Calculated properties

With r2SCAN+U, we obtain for trigonal MoWScO6 (space group P-31c) (remark: without LO-TO splitting) a maximum zone-center phonon frequency (no LO-TO splitting) of 802 cm-1.
Calculations on rhombohedral ordered Mg0.5Zn0.5Se (space group R3m) (at 3 GPa) with PET-OMat-S (machine-learned potential) yield an atomic volume of 24 A^3/atom.
With r2SCAN+SOC, we obtain for D023 InPd3 (remark: The undoped crystal's own electrons and holes change the coefficient by 10 μV/K or more up to 10²¹ per cm³ at 300 K, up to 10²¹ at 600 K and up to 10²¹ at 900 K, and the second set's often at heavier doping and lower temperature too. Those values, of which some even have their sign reversed, hang on the overlap, and on giving electrons and holes the same relaxation time) a Seebeck coefficient along a at zero doping and T = 300 K of 4 μV/K, a Seebeck coefficient along a at zero doping and T = 600 K of 1 μV/K, a Seebeck coefficient along a at zero doping and T = 900 K of -8 μV/K, a Seebeck coefficient Sc of the undoped material at 300 K of 7 μV/K, a Seebeck coefficient Sc of the undoped material at 600 K of 0 μV/K and a Seebeck coefficient Sc of the undoped material at 900 K of -22 μV/K.
Calculations on orthorhombic chromium(III) phosphate (space group Imma) with r2SCAN+U yield a phonon contribution to the Helmholtz free energy (T = 50 K) of 97 meV per atom, a phonon contribution to the Helmholtz free energy (T = 100 K) of 96 meV per atom, a phonon contribution to the Helmholtz free energy (T = 200 K) of 91 meV per atom, a phonon contribution to the Helmholtz free energy (T = 298 K) of 81 meV per atom, a phonon contribution to the Helmholtz free energy (T = 600 K) of 18 meV per atom and a phonon contribution to the Helmholtz free energy (T = 1000 K) of -115 meV per atom.